Formula	Method	Interface energy [J/m²]
Na on GaN(10-10)	r²SCAN	1.16
Nb6C5/AlGaN2(000-1) Schottky junction	r²SCAN	-0.78
osmium/cadmium sulfide (10-10) Schottky junction	r²SCAN	1.95
La3In/O-terminated diamond(110) Schottky junction	r²SCAN	-3.56
copper/indium arsenide (110) Schottky junction	r²SCAN	1.02
titanium nitride/O-terminated diamond(100) Schottky junction	r²SCAN	-4.27
osmium/zinc oxide (0001) Schottky junction	r²SCAN	3.05
LaNi3/zinc oxide (0001) Schottky junction	r²SCAN	-3.24
niobium diboride/aluminum nitride (0001) Schottky junction	r²SCAN	1.85
YPb2/SiGe(110) Schottky junction	r²SCAN	0.25
potassium/beryllium telluride (110) Schottky junction	r²SCAN	-1.78
hafnium dihydride/6H-SiC(000-1) Schottky junction	r²SCAN	2.03
gallium/H-terminated diamond(111) Schottky junction	r²SCAN	-0.26
ZrOs2/gallium nitride (0001) Schottky junction	r²SCAN	0.81
Zr2Ag/c-BN(110) Schottky junction	r²SCAN	2.41
trivanadium silicide/zinc sulfide (110) Schottky junction	r²SCAN	0.62
Sm on AlSb(110)	r²SCAN	-1.28
YNi/silicon(100) Schottky junction	r²SCAN	-0.77
yttrium diboride/O-terminated diamond(100) Schottky junction	r²SCAN	-5.23
cobalt disilicide/silicon(111) Schottky junction, with interfacial Sb	r²SCAN	0.86
BaSi6/silicon(100) Schottky junction, with interfacial Sn	r²SCAN	0.13
YAu/3C-SiC(100) Schottky junction	r²SCAN	1.67
gold/c-BN(001) Schottky junction	r²SCAN	4.70
nickel monoaluminide/boron phosphide (001) Schottky junction	r²SCAN	1.70